Computed values

Q: What does r2SCAN meta-GGA give for the indium gallium iridium oxide InGaIrO6 in #163?
A: The θ_CW is -461 K.

Q: What does PBEsol on HSE06 bands give for mobile electrons in indium gallium nitride InGaN2 in #26?
A: The conductivity effective mass along a at 300 K is 0.14 mₑ, the transport effective mass along the b axis at 300 K is 0.15 mₑ and the c-axis conductivity mass at 300 K is 0.14 mₑ.

Q: What does r²SCAN+U give for MgCr3(SO4)3(SeO4)3 in P1?
A: The opposite-spin valence band edge below the VBM is 0.62 eV and the conduction band edge splitting ΔE_c between spin channels is 2.45 eV.

Q: What does r²SCAN with spin–orbit coupling give for Sc4FePt3 intermetallic in #123?
A: The spin part of the magnetisation is 0.10 T.

Task: estimate the DFT (PBEsol) result for the magnesium lead fluoride MgPbF6 in #225.
Answer: bulk modulus 69 GPa

Task: estimate the r²SCAN+rVV10 result for InTaF6 in R-3.
Answer: mean atomic volume 15 Å^3/atom

Q: What does r2SCAN meta-GGA give for La2Ag15In2 intermetallic in #166?
A: The L* (CIELAB colour) is 85, the CIELAB a* is 1, the CIE 1976 b* coordinate is 10 and the colour coordinate C* (CIELAB) is 10.

Task: estimate the r2SCAN meta-GGA result for Sc5Ga3 in C2/m.
Answer: net magnetic moment μ 0.0 Bohr magnetons per atom

Q: What does HISS give for BaMgAg intermetallic in #129?
A: The mean atomic volume is 33 Å^3/atom.

Q: What does r²SCAN+rVV10 with HSE06 band edges give for S on As's site in As2SeS2 in P21/c (site 4e at 0.05 0.13 0.28) (remark: further charges may be stable)?
A: The ZPL (h⁺ capture at q = -1) is 0.94 eV, the lattice relaxation energy for hole capture by the -1 charge state is 0.37 eV, the average phonon energy for hole capture in charge state -1 is 15 meV, the lower limit of the Huang-Rhys parameter for hole capture at q = -1 is 24.7, the classical hole capture barrier (q = -1) is 0.21 eV and the E_em (radiative h⁺ capture, initial charge -1) is 0.56 eV.

Q: What does r²SCAN+rVV10 give for C4H4Li2O6 in #5?
A: The CBM effective mass is 4.50 mₑ.

Q: What does r²SCAN+rVV10 with HSE06 band edges give for α-Ga(001)/cubic K2PdCl6(111) (remark: this method failed a lab check: a barrier's change between two metals on one substrate)?
A: The n-type SBH is 0.33 eV and the p-type SBH is 1.80 eV.